crystal; symmetry; system; functional; remark; result
Ru2Rh5Pt5; C2/m; -; DFT (r2SCAN); -; "shortest Ru–Rh bond length 2.67 Å; shortest Rh–Pt bond length 2.68 Å; nearest-neighbour Pt–Pt distance 2.71 Å; shortest Ru–Pt bond length 2.72 Å"
SrZnGa2Ge; Imm2; -; DFT (r2SCAN); -; average interband ε₂ between 800 and 2500 nm 22
Ge3Mo5; P63/mcm; -; vdW-DF3-opt2; -; cell volume per atom 15.2 A^3/atom
DyCo6Ge6; P6/mmm; -; DFT (r2SCAN); -; "lightness (L*) 74; CIELAB a* -1; b* 0.00; CIELAB chroma 1"
As3Ga4P; P-43m; missing arsenic atom; DD-RSH-CAM; further charges may be stable; "E(+1/+3) - E_VBM 0.10 eV; E_CBM - E(+1/+3) 1.71 eV; E(-1/+1) - E_VBM 0.80 eV; E_CBM - E(-1/+1) 1.01 eV; E(-3/-1) - E_VBM 1.75 eV; E_CBM - E(-3/-1) 0.06 eV"
BaTiAs2; P63/mmc; -; SevenNet-l3i5 (machine-learned potential); -; "Hill shear modulus 23.73 GPa; Hill Young's modulus EH 63.11 GPa; C11 87.45 GPa; C12 48.20 GPa; C13 49.81 GPa; C33 85.55 GPa"
PRhY; P-6m2; -; DFT (r2SCAN); -; ρλ product along the least favorable axis 29.6 ×10⁻¹⁶ Ω m²
CsIrK2O4; I4/mmm; -; DFT (r2SCAN); -; me* 1.80 mₑ
Cl6IrNaRb2; I4/m; -; DFT (r2SCAN); -; computed bandgap 1.99 eV
NaLuS2; R-3m; -3% biaxial strain in the (0001) plane; hybrid DFT (HSE06); -; computed smallest direct gap 4.006 eV
Mg5S3Te2; Immm; -; DFT-PBEsol; -; cell volume per atom 20.7 A^3/atom
BaCuErS3; Cmcm; -; DFT (r2SCAN); -; "modulus of the copper nuclear quadrupole coupling e²Qq/h 7.05 MHz; highest NQR transition frequency for Cu 3.72 MHz"
Mg4NbPd5; P4/mmm; neutral missing niobium atom, 40-atom cell, μi = μi(pure element); DFT (r2SCAN); -; formation energy E_f 1.87 eV
Bi2O16Te2W3; C2/c; -; DFT (r2SCAN); -; "mean atoms-in-molecules (AIM) charge on Bi 2.12 e; mean atoms-in-molecules (AIM) charge on W 3.12 e; mean atoms-in-molecules (AIM) charge on Te 2.44 e; mean atoms-in-molecules (AIM) charge on O -1.15 e"
I8NpZn2; C2/m; -; r2SCAN+rVV10; -; E_form -0.82 eV/atom
AgCu2Zr2; P4/mbm; -; DFT (r2SCAN); -; ρλ product along the least favorable axis 18.4 ×10⁻¹⁶ Ω m²